Simulation summary

| Compound | Symmetry | Functional | Unit-cell parameter a [angstrom] | Lattice parameter c [angstrom] | Density [g cm⁻³] | Average nearest-neighbor distance [angstrom] | Minimum first-shell distance around Au [angstrom] | Longest center-to-vertex distance in the Au coordination polyhedron [angstrom] |
|---|---|---|---|---|---|---|---|---|
| ScAuO2 | P63/mmc | GGA-PBEsol | 3.213 | 12.13 | 8.391 | 2.053 | 2.036 | 2.036 |